* YInSe3 (space group R3c): BEEF-vdW cell volume V (hexagonal axes, Z = 6) 858.3 Å³, volume per atom 28.61 Å³
* CuAl2-type NiTa2 (space group #140): EAM (force field) unit cell volume 185.2 Å³, number of atoms in the cell 12
* InPd3 (space group #221): WC unit cell volume 63.10 Å³, number of formula units Z 1
* In4Sb3Se (space group #25): LDA conventional cell volume 210.7 Å³, number of formula units Z 1
* AlAs4Ga3 (space group #156): MACE-MPA-0+D3(BJ) (machine-learned potential) cell volume V 183.5 Å³, number of formula units Z 1
* BaY2NiO5 (space group Immm): r²SCAN+U cell volume 246.6 Å³, number of formula units Z 2
* Ba2OPbSr (space group #123): PBEsol volume of the unit cell 153.6 Å³, number of formula units Z 1, volume per atom 30.72 Å³
* Ga2MoRh3 (space group #123): mBEEF cell volume V (6 atoms) 82.11 Å³
* LaO11Ta3Zr (space group #182): r²SCAN conventional cell volume 431.7 Å³, number of atoms in the cell 32
* Y2Al5GaN8 (space group P4/mmm): PBEsol cell volume 165.7 Å³, number of atoms in the cell 16
* sodium peroxide (Na2O2) (space group #194): rev-vdW-DF2 cell volume V (8 atoms) 100.2 Å³
* MnP-type rhodium monoarsenide: PBEsol volume of the conventional unit cell 122.5 Å³, number of formula units Z 4
* SrZn2P2 (space group P-3m1): rVV10 unit-cell volume (Z = 1) 105.2 Å³
* InKS2 (space group #166): PBEsol unit cell volume (hexagonal axes) 282.3 Å³, number of atoms in the cell 12
* L12 NbRu3 (space group Pm-3m): PET-OMat-S (machine-learned potential) unit cell volume 59.34 Å³, number of formula units Z 1
* K2Tl3 (space group #139): r²SCAN+D3(BJ)-ATM unit cell volume (20 atoms) 752.6 Å³
* CsInF3 (space group Fm-3m): LDA cell volume V 762.6 Å³, number of formula units Z 8, volume per atom 19.07 Å³
* Al3PtTa2 (space group #156): PBEsol cell volume (Z = 1) 97.55 Å³, volume per atom 16.26 Å³
* As4Si3 (space group #176): PBEsol conventional cell volume 342.6 Å³, number of atoms in the cell 14
* Ba2Mg3Zn (space group #166): r²SCAN unit cell volume (hexagonal axes) 570.2 Å³, number of formula units Z 3
* GaIn4Mg4 (space group #139): r²SCAN unit cell volume 403.4 Å³, number of formula units Z 2
* BrCaTe2 (space group #63): r²SCAN+rVV10 unit cell volume (Z = 4) 474.4 Å³
* Hg3MgS2Se2 (space group #35): LDA unit cell volume 413.2 Å³, number of formula units Z 2, volume per atom 25.82 Å³
* CaNi2P2 (space group #139): PBEsol volume of the unit cell (Z = 2) 138.1 Å³, volume per atom 13.81 Å³